Calculated properties

r2SCAN run on Mn4Rh4Bi3Sb (space group P-43m) finished: volume of the unit cell = 240.2 Å³, number of atoms in the cell = 12
MACE-MPA-0 (machine-learned potential) run on CrFe2Rh (space group I4/mmm) finished: volume of the unit cell = 99.59 Å³, number of atoms in the cell = 8